DFT results

Formula & Space group & Theory & Remark & Result \\
\hline
InNb2F11 & Ibam & HSE06 & - & calculated Eg^dir 3.28 eV; bandgap calculated with spin–orbit coupling (SOC) 3.25 eV \\
Pnma PdGe(011) on R-3m RbDyO2(0001) & - & r²SCAN+rVV10 & this method failed a lab check: work of separation & interface separation energy 0.52 J m-2 \\
InCr2B2 & Cmmm, No. 65 & AM05 & doubtful: it includes the strain energy of another functional's geometry & formation enthalpy -0.22 eV atom⁻¹ \\
PtLaO4 & P-1, No. 2 & PBEsol & without LO-TO splitting & ω_max(Γ) 837 1/cm \\
RbNa2Tl3I6 & C2/m & r²SCAN+rVV10 & - & mean Bader charge on rubidium atoms 0.80 e; mean Bader charge on sodium atoms 0.87 e; mean Bader charge on thallium atoms 0.59 e; mean Bader charge on iodine atoms -0.72 e \\
YV2Ir2 & I4/mmm & r2SCAN & - & total DOS at the Fermi energy calculated with SOC 0.54 per eV per atom; E_coh with spin-orbit coupling 5.89 eV atom⁻¹ \\
SnInAgS4 & I-4, No. 82 & r2SCAN & - & minimum optical phonon frequency ω_min at the Γ point (imaginary modes negative) 50.00 1/cm; Tr(κL)/3 at 300 K 2.289 W m-1 K-1; κL perpendicular to c at 300 K 2.234 W m-1 K-1; lattice thermal conductivity parallel to c (300 K) 2.399 W m-1 K-1; Tr(κL)/3 at 300 K with zero isotopic mass variance 2.300 W m-1 K-1 \\
Zr3AgN & Pm-3m & r2SCAN & - & mean Bader charge on zirconium atoms 1.34 e; mean Bader charge on silver atoms -1.90 e; mean Bader charge on nitrogen atoms -2.13 e \\